First-principles data

compound  space group  system  method  remark  result
WO3  P21/c  at 600 K  r2SCAN  -  median mean free path (MFP) of heat-conducting phonons 7.1 nm; κ-weighted median phonon speed 2.8 km s⁻¹; κ-weighted median phonon relaxation time 2.0 ps
LaPd<sub>4</sub>Sn<sub>2</sub>  I4/mcm  -  r2SCAN  -  density of states at the Fermi level with spin-orbit coupling 0.48 per eV per atom
CaB<sub>2</sub>C<sub>2</sub>  Pbam  -  HSE06  -  calculated E<sub>gap</sub> 0.00 eV
Mn<sub>2</sub>FeSbO<sub>6</sub>  P2<sub>1</sub>/c  -  r2SCAN+U  -  nearest-neighbour bond length d(Sb–O) 1.98 Å; nearest-neighbour bond length d(Fe–O) 1.99 Å; nearest-neighbour bond length d(Mn–O) 2.13 Å
BaCrF<sub>4</sub>  C2/m  -  r2SCAN+U  -  average electron effective mass 0.70 m_e
Ti7Co6  R-3m  -  r2SCAN  -  second-order elastic constant C<sub>11</sub> 289 GPa; second-order elastic constant C<sub>12</sub> 94.7 GPa; second-order elastic constant C<sub>13</sub> 111 GPa; second-order elastic constant C<sub>33</sub> 242 GPa; second-order elastic constant C<sub>44</sub> 40.7 GPa; second-order elastic constant C<sub>14</sub> -0.9 GPa
Cr2B  I4/mcm  -  LDA  -  DOS within ~0.4 eV of E<sub>F</sub> 0.842 states/eV per atom
Pnma SrHfO3(010) on Fm-3m Pd(100)  -  -  r2SCAN+rVV10  this method missed its lab check  out-of-plane high-frequency dielectric constant of the film 4.09
CaScPd<sub>2</sub>Al<sub>4</sub>  Amm2  -  r2SCAN  -  absorption cross section per unit volume of a small sphere in water from 400 to 700 nm 19 μm²/μm³; absorption cross section per unit volume of a small sphere in water from 700 to 1350 nm 6.3 μm²/μm³
InSn  P21/m  -  r2SCAN  -  unscreened Drude ħω_p 8.85 eV; unscreened plasma energy (minimum over polarisation directions) 8.28 eV; lowest plasmon energy 12.36 eV; −ε′/ε″ (633 nm) 1.6; solar absorptance at zero transmittance 14 %; T<sub>lum</sub> (film thickness 10 nm) 13 %
PbZn<sub>3</sub>Se<sub>3</sub>Te  Pmm2  constrained to the PbCd<sub>3</sub>Se<sub>3</sub>Te lattice  HSE06  -  calculated E<sub>gap</sub> 1.84 eV
KIrGe  P4/nmm  -  r2SCAN  -  shear elastic modulus 21 GPa; Young's modulus of elasticity 51 GPa